First-principles data

With r2SCAN+rVV10, we obtain for Mo3ReSe4Te4 (space group Pm) a unit-cell volume of 276.4 Å³ and a number of atoms in the cell of 12. With DFT (PBEsol), we obtain for CuPtF6 (space group P-1) a unit cell volume of 196.8 Å³ and a number of formula units Z of 2. Calculations on SrCdF4 (space group I4_1/a) with HSE06 hybrid DFT yield a cell volume (24 atoms) of 364.5 Å³. Calculations on CuHg2AlSe4 (space group I-4) with DFT (PBEsol) yield a volume of the conventional unit cell (16 atoms) of 396.2 Å³ and a volume per atom of 24.76 Å³. Calculations on B1 MgO with DFT (PBE) yield a cell volume V (8 atoms) of 77.08 Å³ and a volume per atom of 9.635 Å³. With PET-MAD-S 1.6 (machine-learned potential), we obtain for Ta3Sb (space group Pm-3n) a unit cell volume (Z = 2) of 146.2 Å³. With r2SCAN meta-GGA, we obtain for HfNiGe (space group P63mc) a conventional cell volume of 92.56 Å³ and a number of formula units Z of 2. Calculations on SmCu4Hg (space group F-43m) with r2SCAN meta-GGA yield a volume of the unit cell of 374.4 Å³ and a number of formula units Z of 4.